DFT results

crystal, symmetry, system, functional, result, experiment
LaAuZn3, Cmcm, -, DFT-r2SCAN, distance to the convex hull 11 meV atom⁻¹; cohesive energy (E_coh) 2.86 eV/atom; density of states at the Fermi level 0.79 per eV per atom; bare linear specific-heat coefficient γb 9.35 mJ/(mol K²); volumetric mass density 8.86 g/cm³; heat of formation with spin-orbit effects included -0.517 eV/atom, -
LaCo2Zn2, I4/mmm, -, PBEsol+DMFT, electronic heat capacity coefficient 12.565 mJ/(mol K²), -
Mg8Au6Al, R-3, -, DFT-r2SCAN, distance to the convex hull 13 meV atom⁻¹; cohesive energy (E_coh) 3.06 eV/atom; density of states at the Fermi level 0.35 per eV per atom; bare linear specific-heat coefficient γb 12.4 mJ/(mol K²); volumetric mass density 7.94 g/cm³; heat of formation with spin-orbit effects included -0.561 eV/atom, -
Ca2Co4B4ON, Cmmm, "+2.4% uniaxial strain along [100], other dimensions held", PBEsol+DMFT, electronic heat capacity coefficient 24.83 mJ/(mol K²), -
AgPtBr2F4, C2/m, -, DFT-r2SCAN, distance to the convex hull 24 meV atom⁻¹; cohesive energy (E_coh) 2.93 eV/atom; density of states at the Fermi level 0.37 per eV per atom; bare linear specific-heat coefficient γb 6.96 mJ/(mol K²); volumetric mass density 6.26 g/cm³; heat of formation with spin-orbit effects included -1.100 eV/atom, -
Rb2PdPtO4, Amm2, -, PBEsol+DMFT, electronic heat capacity coefficient 30.624 mJ/(mol K²), -
Hf5Rh3, P4/mmm, -, DFT-r2SCAN, distance to the convex hull 5 meV atom⁻¹; cohesive energy (E_coh) 6.73 eV/atom; density of states at the Fermi level 0.66 per eV per atom; bare linear specific-heat coefficient γb 12.40 mJ/(mol K²); volumetric mass density 13.63 g/cm³; heat of formation with spin-orbit effects included -0.718 eV/atom, -
IrCu, Pm-3m, -, PBEsol+DMFT, electronic heat capacity coefficient 12.190 mJ/(mol K²), -
Tl3AsS3, R3m, -, r²SCAN+rVV10, S_vib(50 K) 88.2 J/(mol K); S_vib(100 K) 165.9 J/(mol K); S_vib(200 K) 267.4 J/(mol K); S_vib(298 K) 331.8 J/(mol K); S_vib(600 K) 450.8 J/(mol K); S_vib(1000 K) 539.7 J/(mol K), -
La3AgO5, P21/m, -, "PET-MAD, harmonic, at constant volume, on a structure that the potential relaxed and DFT didn't", "lattice specific heat Cv at 298 K (harmonic phonons, ML potential) 194.4 J/(mol K)", -
Ti5Sn3, P63/mcm, -, "a learned potential, harmonic, on a structure that the potential relaxed and DFT didn't", "upper-to-lower edge frequency ratio of the lowest phonon band gap (machine-learning potential, 1 if no gap) 1; zero-point vibrational energy (ZPVE) from a machine-learning interatomic potential 34.0 meV atom⁻¹; S_vib (298 K, MLIP) 250.4 J/(mol K)", -
AgCrTaS4, Imma, -, DFT-r2SCAN, distance to the convex hull 69 meV atom⁻¹; cohesive energy (E_coh) 4.61 eV/atom; density of states at the Fermi level 0.36 per eV per atom; bare linear specific-heat coefficient γb 5.88 mJ/(mol K²); volumetric mass density 5.66 g/cm³; heat of formation with spin-orbit effects included -0.873 eV/atom, -
NaSrMg, P3m1, -, "r²SCAN, quasi-harmonic to first order, at constant pressure, with the electrons' part, if any", r2SCAN isobaric heat capacity at room temperature 76.8 J/(mol K), -
MgPd2Ga2, P4/mbm, -, DFT-r2SCAN, distance to the convex hull 55 meV atom⁻¹; cohesive energy (E_coh) 3.68 eV/atom; density of states at the Fermi level 0.20 per eV per atom; bare linear specific-heat coefficient γb 2.35 mJ/(mol K²); volumetric mass density 7.90 g/cm³, -
Pr2Co12P7, P-6, -, DFT-r2SCAN, distance to the convex hull 12 meV atom⁻¹; density of states at the Fermi level 0.39 per eV per atom; bare linear specific-heat coefficient γb 19.5 mJ/(mol K²); volumetric mass density 7.72 g/cm³; net magnetic moment excluding 4f moments 9.42 μB per formula unit, -
HfTaN2, P63/mmc, -, "a learned potential, harmonic, on a structure that the potential relaxed and DFT didn't", "upper-to-lower edge frequency ratio of the lowest phonon band gap (machine-learning potential, 1 if no gap) 2.17; zero-point vibrational energy (ZPVE) from a machine-learning interatomic potential 63.4 meV atom⁻¹; S_vib (298 K, MLIP) 85.6 J/(mol K)", -
Sc5Sn2Sb2, Cmce, -, DFT-r2SCAN, distance to the convex hull 0.0 meV atom⁻¹; cohesive energy (E_coh) 4.45 eV/atom; density of states at the Fermi level 0.57 per eV per atom; bare linear specific-heat coefficient γb 12.15 mJ/(mol K²); volumetric mass density 5.44 g/cm³; heat of formation with spin-orbit effects included -0.918 eV/atom, -
Mg3RhIn4, I4/mmm, -, DFT-r2SCAN, distance to the convex hull 97 meV atom⁻¹; cohesive energy (E_coh) 2.71 eV/atom; density of states at the Fermi level 0.37 per eV per atom; bare linear specific-heat coefficient γb 6.96 mJ/(mol K²); volumetric mass density 6.48 g/cm³, -
HfTi6Sn4, R-3m, -, DFT-r2SCAN, distance to the convex hull 14 meV atom⁻¹; cohesive energy (E_coh) 4.71 eV/atom; density of states at the Fermi level 0.60 per eV per atom; bare linear specific-heat coefficient γb 15.5 mJ/(mol K²); volumetric mass density 7.33 g/cm³; heat of formation with spin-orbit effects included -0.395 eV/atom, -
Zr2Co3, Immm, -, DFT-r2SCAN, distance to the convex hull 100 meV atom⁻¹; cohesive energy (E_coh) 5.29 eV/atom; density of states at the Fermi level 0.90 per eV per atom; bare linear specific-heat coefficient γb 10.60 mJ/(mol K²); volumetric mass density 7.74 g/cm³, -
LaAuGa4, P21/m, -, DFT-r2SCAN, distance to the convex hull 109 meV atom⁻¹; cohesive energy (E_coh) 3.63 eV/atom; density of states at the Fermi level 0.36 per eV per atom; bare linear specific-heat coefficient γb 5.10 mJ/(mol K²); volumetric mass density 8.45 g/cm³; heat of formation with spin-orbit effects included -0.520 eV/atom, -
dicobalt phosphide (Co2P), Fm-3m, -, "PBEsol, harmonic, at constant volume", "constant-volume heat capacity at 298 K (PBEsol, harmonic approximation) 63.0 J/(mol K)", Co2P (Pnma): heat capacity = 64.8 J/(mol K) (298 K)
CoPtSi (110) surface, F-43m, 7.7 Å thick, PBEsol+DMFT, electronic heat capacity coefficient 25.167 mJ/(mol K²), -
TiVS2, P-31m, -, PBEsol+DMFT, electronic heat capacity coefficient 10.032 mJ/(mol K²), -